{"formula": "YMg3Ga2", "sg": "Immm", "xc": "r2SCAN", "number of interstitial electrons per formula unit": 0.06}
{"formula": "Ba5Ge2", "sg": "C2/c", "xc": "r2SCAN", "number of interstitial electrons per formula unit": 0.32}
{"formula": "Ca2LaPd", "sg": "Cmcm", "xc": "r2SCAN", "number of interstitial electrons per formula unit": 0.08}
{"formula": "Y8Sc", "sg": "I4/mmm", "xc": "r2SCAN", "number of interstitial electrons per formula unit": 0.25}
{"formula": "Ba7SbS5", "sg": "Cmcm", "xc": "r²SCAN+rVV10", "number of interstitial electrons per formula unit": 0.14}
{"formula": "Sr6PN2", "sg": "R-3", "xc": "r²SCAN+rVV10", "number of interstitial electrons per formula unit": 0.92}
{"formula": "Ca3Pt6Si2", "sg": "Im-3m", "xc": "r2SCAN", "number of interstitial electrons per formula unit": 0.22}
{"formula": "Sr7Ge3", "sg": "P63mc", "xc": "r2SCAN", "number of interstitial electrons per formula unit": 0.63}